r²SCAN gives orthorhombic MgLi2Br4 (space group Cmmm) a conventional cell volume (Z = 2) of 331.9 Å³ and a volume per atom of 23.71 Å³.
r²SCAN predicts that monoclinic B5C2N5 (space group Cm) has a conventional cell volume (72 atoms) of 670.3 Å³.
PBEsol predicts that alpha-WC has a conventional cell volume of 20.64 Å³, a number of formula units Z of 1 and a volume per atom of 10.32 Å³.
r²SCAN gives hexagonal Cd3LaAs3 (space group P6_3/mmc) a conventional cell volume of 371.1 Å³, a number of formula units Z of 2 and a volume per atom of 26.51 Å³.
HSE06 gives monoclinic Mg3Cd3Se5Te (space group Cm) a conventional cell volume of 689.0 Å³ and a number of formula units Z of 2.
BEEF-vdW predicts that La2CuAuIn6 (space group Amm2) has a conventional cell volume (Z = 2) of 518.9 Å³.
revPBE predicts that cubic SiTi (space group Fm-3m) has a conventional cell volume (Z = 4) of 134.8 Å³.
rMS-RPBEl predicts that tetragonal AuTa (space group P4/mmm) has a conventional cell volume of 34.17 Å³ and a number of atoms in the cell of 2.
PBEsol predicts that orthorhombic Rh4Ir5 (space group Immm) has a conventional cell volume (18 atoms) of 248.5 Å³.
LDA predicts that tetragonal AlLi2F5 (space group P4/mmm) has a conventional cell volume of 91.05 Å³, a number of atoms in the cell of 8 and a volume per atom of 11.38 Å³.
PBE predicts that cubic RuAl2 (space group Fm-3m) has a conventional cell volume of 201.9 Å³ and a number of formula units Z of 4.
PBE+D3(BJ) predicts that trigonal In2SeS (space group P-3m1) has a conventional cell volume of 222.1 Å³, a number of formula units Z of 2 and a volume per atom of 27.76 Å³.
PBEsol predicts that TaWSi (space group Ima2) has a conventional cell volume (12 atoms) of 180.8 Å³ and a volume per atom of 15.07 Å³.
PET-MAD-S 1.6 (machine-learned potential) predicts that tetragonal Al5PtRh4 (space group P4/mmm) has a conventional cell volume of 134.9 Å³ and a number of atoms in the cell of 10.
r²SCAN predicts that rhombohedral Al2In3N4As (space group R3m) has a conventional cell volume (hexagonal axes, Z = 3) of 469.5 Å³ and a volume per atom of 15.65 Å³.
r²SCAN predicts that hexagonal Co4FeY (space group P6/mmm) has a conventional cell volume of 168.0 Å³, a number of formula units Z of 2 and a volume per atom of 14.00 Å³.
LDA predicts that WRu (space group P-6m2) has a conventional cell volume (Z = 1) of 28.55 Å³.
r2SCAN+U gives triclinic MoMnF6 (space group P-1) a conventional cell volume (Z = 1) of 113.7 Å³.
r²SCAN gives tetragonal GaOsW2 (space group P4/nmm) a conventional cell volume of 119.9 Å³ and a number of formula units Z of 2.
HSE06+D3(BJ) gives VSeCl (space group C2/m) a conventional cell volume (12 atoms) of 228.0 Å³.
SevenNet-l3i5 (machine-learned potential) gives tetragonal Nb6Ti (space group I4/mmm) a conventional cell volume of 252.6 Å³ and a number of formula units Z of 2.
HSE12s predicts that tetragonal Ag2RuW (space group I-4m2) has a conventional cell volume of 122.5 Å³ and a number of atoms in the cell of 8.
PET-MAD-S 1.6+D3(BJ) (machine-learned potential) predicts that monoclinic GaB5N3Sb3 (space group C2) has a conventional cell volume (24 atoms) of 435.7 Å³ and a volume per atom of 18.15 Å³.
r²SCAN gives orthorhombic In4Ba3Ge4 (space group Immm) a conventional cell volume of 633.8 Å³, a number of atoms in the cell of 22 and a volume per atom of 28.81 Å³.
HSE06 predicts that cubic Ta4Sn3O16 (space group I-43m) has a conventional cell volume of 645.8 Å³ and a number of formula units Z of 2.
rev-vdW-DF2 predicts that rhombohedral AlPd2I2 (space group R-3m) has a conventional cell volume (hexagonal axes, Z = 3) of 370.1 Å³.
r²SCAN predicts that α-rhombohedral B has a conventional cell volume (hexagonal axes) of 260.2 Å³ and a number of atoms in the cell of 36.
r²SCAN gives double perovskite TaInBa2O6 a conventional cell volume (Z = 4) of 574.7 Å³.
r²SCAN predicts that orthorhombic Pd3La2Ge5 (space group Ibam) has a conventional cell volume of 782.8 Å³ and a number of atoms in the cell of 40.
PBE predicts that hexagonal Ga2Y (space group P6/mmm) has a conventional cell volume of 63.66 Å³, a number of formula units Z of 1 and a volume per atom of 21.22 Å³.
PBE predicts that monoclinic NbTa3P4 (space group C2) has a conventional cell volume of 255.1 Å³, a number of formula units Z of 2 and a volume per atom of 15.95 Å³.
PBE gives monoclinic AsP4TaO10 (space group Pc) a conventional cell volume (32 atoms) of 482.3 Å³ and a volume per atom of 15.07 Å³.